Simulation summary

- Au7Zn [P2/m]: MACE-MPA-0 (machine-learned potential) unit cell volume (Z = 1) 141.9 Å³
- InAlO3 [Imma, #74]: PBEsol unit-cell volume 199.3 Å³, number of atoms in the cell 20, volume per atom 9.964 Å³
- Y3CuSiS7 [P6_3, #173]: r²SCANh unit cell volume 481.4 Å³, number of formula units Z 2
- FeSbO4 [P-42_1m, #113]: r2SCAN conventional cell volume (Z = 2) 132.5 Å³, volume per atom 11.04 Å³
- InScAl2O6 [Cm]: SevenNet-0 (machine-learned potential) unit cell volume (Z = 2) 231.0 Å³
- C18H14O2Se2 [P-1, #2]: r²SCAN+D4 unit-cell volume (Z = 1) 386.3 Å³, volume per atom 10.73 Å³
- MgAuZn4 [Cmcm, #63]: r2SCAN volume of the unit cell 388.1 Å³, number of atoms in the cell 24
- Mg3WN3 [Cmcm, #63]: LDA cell volume 311.1 Å³, number of formula units Z 4